DFT results

HSE06+SOC predicts that electrons in NaZnSiO3(OH) [P212121] has a thermoelectric power at 900 K and a carrier density of 1e+18 cm⁻³ of -535 μV/K, a thermoelectric power at 900 K and a carrier density of 1e+19 cm⁻³ of -339 μV/K and a thermoelectric power at 900 K and a carrier density of 1e+20 cm⁻³ of -156 μV/K.
r2SCAN+SOC gives electrons in DyIr3B2 [P6/mmm] (remark: The undoped crystal's own electrons and holes change the coefficient by 10 μV/K or more up to 10²¹ per cm³ at 300 K, up to 10²¹ at 600 K and up to 10²¹ at 900 K, and the second set's often at heavier doping and lower temperature too. Those values hang on the overlap, and on giving electrons and holes the same relaxation time. r2SCAN can close a real gap. In the DFT code and without spin-orbit coupling, HSE06 gives these bands no gap) a thermoelectric power at 900 K and a carrier density of 1e+18 cm⁻³ of -28 μV/K, a thermoelectric power at 900 K and a carrier density of 1e+19 cm⁻³ of -28 μV/K, a thermoelectric power at 900 K and a carrier density of 1e+20 cm⁻³ of -28 μV/K and a thermoelectric power at 900 K and a carrier density of 1e+21 cm⁻³ of -27 μV/K.
r2SCAN+SOC predicts that holes in Ba2SrO3 [Fddd, orthorhombic] has a thermoelectric power at 900 K and a carrier density of 1e+18 cm⁻³ of 814 μV/K, a thermoelectric power at 900 K and a carrier density of 1e+19 cm⁻³ of 616 μV/K, a thermoelectric power at 900 K and a carrier density of 1e+20 cm⁻³ of 417 μV/K and a thermoelectric power at 900 K and a carrier density of 1e+21 cm⁻³ of 220 μV/K.
HSE06+SOC gives mobile electrons in beta-lithium gallium oxide a thermoelectric power at 900 K and a carrier density of 1e+18 cm⁻³ of -525 μV/K, a thermoelectric power at 900 K and a carrier density of 1e+19 cm⁻³ of -329 μV/K and a thermoelectric power at 900 K and a carrier density of 1e+20 cm⁻³ of -149 μV/K.
r2SCAN+SOC predicts that mobile electrons in LiSr3SbO6 [R-3c, rhombohedral] has a thermoelectric power at 900 K and a carrier density of 1e+18 cm⁻³ of -528 μV/K, a thermoelectric power at 900 K and a carrier density of 1e+19 cm⁻³ of -332 μV/K and a thermoelectric power at 900 K and a carrier density of 1e+20 cm⁻³ of -151 μV/K.
HSE06+SOC predicts that holes in Hg2P2O7·2H2O [P-1] (remark: The holes are so heavy that they may hop rather than move in bands, which the calculation assumes) has a thermoelectric power at 900 K and a carrier density of 1e+18 cm⁻³ of 791 μV/K, a thermoelectric power at 900 K and a carrier density of 1e+19 cm⁻³ of 592 μV/K, a thermoelectric power at 900 K and a carrier density of 1e+20 cm⁻³ of 394 μV/K and a thermoelectric power at 900 K and a carrier density of 1e+21 cm⁻³ of 192 μV/K.
r2SCAN+SOC predicts that holes in FeRuP4 [P2/m] (remark: The undoped crystal's own electrons and holes change the coefficient by 10 μV/K or more up to 10¹⁹ per cm³ at 600 K and up to 10²⁰ at 900 K, and the second set's often at heavier doping and lower temperature too. Those values hang on the gap, and on giving electrons and holes the same relaxation time. r2SCAN usually makes a gap too narrow. HSE06 gives these bands a gap of 1.11 eV) has a thermoelectric power at 900 K and a carrier density of 1e+18 cm⁻³ of 70 μV/K, a thermoelectric power at 900 K and a carrier density of 1e+19 cm⁻³ of 136 μV/K, a thermoelectric power at 900 K and a carrier density of 1e+20 cm⁻³ of 332 μV/K and a thermoelectric power at 900 K and a carrier density of 1e+21 cm⁻³ of 194 μV/K.
r2SCAN+SOC gives holes in Cu2CdGeTe2S2 [C2, monoclinic] (remark: The undoped crystal's own electrons and holes change the coefficient by 10 μV/K or more up to 10¹⁸ per cm³ at 600 K and up to 10¹⁹ at 900 K, and the second set's often at heavier doping and lower temperature too. Those values, of which some even have their sign reversed, hang on the gap, and on giving electrons and holes the same relaxation time. r2SCAN usually makes a gap too narrow. HSE06 gives these bands a gap of 0.97 eV) a thermoelectric power at 900 K and a carrier density of 1e+18 cm⁻³ of -116 μV/K, a thermoelectric power at 900 K and a carrier density of 1e+19 cm⁻³ of 219 μV/K, a thermoelectric power at 900 K and a carrier density of 1e+20 cm⁻³ of 303 μV/K and a thermoelectric power at 900 K and a carrier density of 1e+21 cm⁻³ of 155 μV/K.
r2SCAN+SOC gives holes in Ca(AsF6)2 [P-4m2] (remark: The holes are so heavy that they may hop rather than move in bands, which the calculation assumes) a thermoelectric power at 900 K and a carrier density of 1e+18 cm⁻³ of 884 μV/K, a thermoelectric power at 900 K and a carrier density of 1e+19 cm⁻³ of 686 μV/K, a thermoelectric power at 900 K and a carrier density of 1e+20 cm⁻³ of 488 μV/K and a thermoelectric power at 900 K and a carrier density of 1e+21 cm⁻³ of 290 μV/K.
HSE06+SOC predicts that holes in CdO [Pm-3m] has a thermoelectric power at 900 K and a carrier density of 1e+18 cm⁻³ of -15 μV/K, a thermoelectric power at 900 K and a carrier density of 1e+19 cm⁻³ of -12 μV/K, a thermoelectric power at 900 K and a carrier density of 1e+20 cm⁻³ of 18 μV/K and a thermoelectric power at 900 K and a carrier density of 1e+21 cm⁻³ of 159 μV/K.
r2SCAN+SOC gives mobile electrons in ZrTiSe4 [P2/m, monoclinic] (remark: The undoped crystal's own electrons and holes change the coefficient by 10 μV/K or more up to 10²⁰ per cm³ at 300 K, up to 10²⁰ at 600 K and up to 10²¹ at 900 K, and the second set's often at heavier doping and lower temperature too. Those values, of which some even have their sign reversed, hang on the overlap, and on giving electrons and holes the same relaxation time. r2SCAN can close a real gap. HSE06 gives these bands a gap of 0.23 eV) a thermoelectric power at 900 K and a carrier density of 1e+18 cm⁻³ of 22 μV/K, a thermoelectric power at 900 K and a carrier density of 1e+19 cm⁻³ of 19 μV/K, a thermoelectric power at 900 K and a carrier density of 1e+20 cm⁻³ of -17 μV/K and a thermoelectric power at 900 K and a carrier density of 1e+21 cm⁻³ of -133 μV/K.
HSE06+SOC predicts that electrons in Mg6SnO8 [Fm-3m] has a thermoelectric power at 900 K and a carrier density of 1e+18 cm⁻³ of -504 μV/K, a thermoelectric power at 900 K and a carrier density of 1e+19 cm⁻³ of -308 μV/K and a thermoelectric power at 900 K and a carrier density of 1e+20 cm⁻³ of -132 μV/K.
HSE06+SOC gives electrons in Sc11Nb3O24 [P1] (remark: The electrons are so heavy that they may hop rather than move in bands, which the calculation assumes) a thermoelectric power at 900 K and a carrier density of 1e+18 cm⁻³ of -778 μV/K, a thermoelectric power at 900 K and a carrier density of 1e+19 cm⁻³ of -580 μV/K, a thermoelectric power at 900 K and a carrier density of 1e+20 cm⁻³ of -381 μV/K and a thermoelectric power at 900 K and a carrier density of 1e+21 cm⁻³ of -178 μV/K.
r2SCAN+SOC predicts that holes in ZrSn2Se4 [Pbam, orthorhombic] (remark: The undoped crystal's own electrons and holes change the coefficient by 10 μV/K or more up to 10¹⁸ per cm³ at 600 K and up to 10¹⁹ at 900 K, and the second set's often at heavier doping and lower temperature too. Those values hang on the gap, and on giving electrons and holes the same relaxation time. r2SCAN usually makes a gap too narrow. HSE06 gives these bands a gap of 0.99 eV) has a thermoelectric power at 900 K and a carrier density of 1e+18 cm⁻³ of 44 μV/K, a thermoelectric power at 900 K and a carrier density of 1e+19 cm⁻³ of 353 μV/K, a thermoelectric power at 900 K and a carrier density of 1e+20 cm⁻³ of 257 μV/K and a thermoelectric power at 900 K and a carrier density of 1e+21 cm⁻³ of 96 μV/K.
HSE06+SOC gives holes in K2Mg(H2P2O7)2·2H2O [P-1, triclinic] (remark: The holes are so heavy that they may hop rather than move in bands, which the calculation assumes) a thermoelectric power at 900 K and a carrier density of 1e+18 cm⁻³ of 823 μV/K, a thermoelectric power at 900 K and a carrier density of 1e+19 cm⁻³ of 624 μV/K, a thermoelectric power at 900 K and a carrier density of 1e+20 cm⁻³ of 426 μV/K and a thermoelectric power at 900 K and a carrier density of 1e+21 cm⁻³ of 224 μV/K.
r2SCAN+SOC predicts that holes in SrAg2Si2 [I4/mmm, tetragonal] (remark: The undoped crystal's own electrons and holes change the coefficient by 10 μV/K or more up to 10²⁰ per cm³ at 300 K, up to 10²¹ at 600 K and up to 10²¹ at 900 K, and the second set's often at heavier doping and lower temperature too. Those values hang on the overlap, and on giving electrons and holes the same relaxation time. r2SCAN can close a real gap) has a thermoelectric power at 900 K and a carrier density of 1e+18 cm⁻³ of 1 μV/K, a thermoelectric power at 900 K and a carrier density of 1e+19 cm⁻³ of 1 μV/K, a thermoelectric power at 900 K and a carrier density of 1e+20 cm⁻³ of 1 μV/K and a thermoelectric power at 900 K and a carrier density of 1e+21 cm⁻³ of 1 μV/K.